First-principles data

Task: estimate the r²SCAN+rVV10 result for Bi<sub>0.5</sub>Ta<sub>0.5</sub>O<sub>2</sub> glass (remark: a learned potential made the glass).
Answer: density ρ 8.19 g/cm^3